- Cd3BiClI2 (space group Pm): AM05 volume of the unit cell 262.2 Å³, number of atoms in the cell 7
- tetragonal Hg2Zn5S7 (space group I-4m2): DFT (r2SCAN) volume of the unit cell 595.0 Å³, number of formula units Z 2, volume per atom 21.25 Å³
- monoclinic Li6AlP3 (space group Cm): LAK volume of the unit cell 299.2 Å³, number of atoms in the cell 20
- monoclinic Ba3SrPd4Te4 (space group C2): DFT (PBEsol) volume of the unit cell 670.0 Å³, number of formula units Z 2, volume per atom 27.92 Å³
- Sc5ZnGa3 (space group P63/mcm): DFT (r2SCAN) volume of the unit cell 354.2 Å³, number of formula units Z 2
- 211 MAX phase Ta2AlC: revTPSS volume of the unit cell (Z = 2) 113.0 Å³
- monoclinic Ge2WO5 (space group Cc): r2SCAN+rVV10 volume of the unit cell (Z = 4) 505.9 Å³
- monoclinic InGa3AsPSb2 (space group Cm): AM05 volume of the unit cell 421.1 Å³, number of formula units Z 2
- Ag4Cu2Ga (space group I4/mmm): DFT (r2SCAN) volume of the unit cell 231.0 Å³, number of atoms in the cell 14
- cubic Li2TaAl (space group F-43m): DFT (r2SCAN) volume of the unit cell (16 atoms) 251.8 Å³
- VRuN (space group I-4m2): DFT (r2SCAN) volume of the unit cell (Z = 4) 130.1 Å³, volume per atom 10.84 Å³
- tetragonal KNaOsO4 (space group I-4): DFT (r2SCAN) volume of the unit cell (Z = 2) 269.4 Å³, volume per atom 19.24 Å³
- orthorhombic Sr2ZrTiO6 (space group Pmm2): MACE-MPA-0 (machine-learned potential) volume of the unit cell 138.0 Å³, number of formula units Z 1
- hexagonal NiAu2Pb3Bi3 (space group P-62m): DFT (r2SCAN) volume of the unit cell (Z = 1) 227.0 Å³
- trigonal Hf2Co (space group P-3m1): optB88-vdW volume of the unit cell (Z = 2) 106.5 Å³
- monoclinic Cu4SnSiS6 (space group Cm): DFT (PBEsol) volume of the unit cell 438.5 Å³, number of formula units Z 2, volume per atom 18.27 Å³
- rhombohedral PtIr2Ge4 (space group R-3m): DFT (r2SCAN) volume of the unit cell (hexagonal axes) 354.8 Å³, number of atoms in the cell 21
- HfTiS4 (space group P-3m1): rev-vdW-DF2 volume of the unit cell 121.0 Å³, number of formula units Z 1
- BaPo (space group Fm-3m): DFT (PBEsol) volume of the unit cell (Z = 4) 354.6 Å³
- orthorhombic Ir4SiGe (space group Pmn21): DFT (r2SCAN) volume of the unit cell (12 atoms) 166.3 Å³
- monoclinic Ba2BiSbO2Te3 (space group Cm): r2SCAN-L volume of the unit cell (18 atoms) 544.4 Å³
- orthorhombic Cs2Sn2Br2Cl3I (space group Amm2): DFT (r2SCAN) volume of the unit cell 777.6 Å³, number of formula units Z 2, volume per atom 38.88 Å³
- rhombohedral CdHg3Se4 (space group R3m): DFT (r2SCAN) volume of the unit cell (hexagonal axes) 707.9 Å³, number of formula units Z 3
- trigonal Pt4Au7Cd (space group P3m1): DFT (r2SCAN) volume of the unit cell 201.4 Å³, number of atoms in the cell 12
- tetragonal MgGaP (space group P4/nmm): hybrid DFT (HSE06) volume of the unit cell 117.1 Å³, number of atoms in the cell 6, volume per atom 19.52 Å³
- orthorhombic MnSeO3 (space group Ima2): r2SCAN+U volume of the unit cell (20 atoms) 311.0 Å³
- hexagonal SrCaAs2 (space group P63/mmc): DFT (r2SCAN) volume of the unit cell 230.2 Å³, number of formula units Z 2
- monoclinic Y6CoNiTe2 (space group Pm): HSE12s volume of the unit cell (Z = 1) 261.6 Å³
- triclinic Ba2V2Se5 (space group P-1): DFT (r2SCAN) volume of the unit cell 1976 Å³, number of atoms in the cell 72, volume per atom 27.44 Å³
- rhombohedral SiSn (space group R3m): GFN1-xTB (tight binding) volume of the unit cell (hexagonal axes, 42 atoms) 1154 Å³, volume per atom 27.47 Å³
- cubic LiPt2Zn (space group Fm-3m): DFT (r2SCAN) volume of the unit cell 213.6 Å³, number of atoms in the cell 16
- triclinic Y4Pt9Al24 (space group P-1): DFT (r2SCAN) volume of the unit cell 625.3 Å³, number of atoms in the cell 37